Simulation summary

aluminum nitride (space group Fm-3m) | G₀W₀@r²SCAN | theoretical least direct gap by G0W0 with spin-orbit coupling 8.05 eV | theoretical excess of the least direct gap over the band gap by G0W0 with spin-orbit coupling 1.13 eV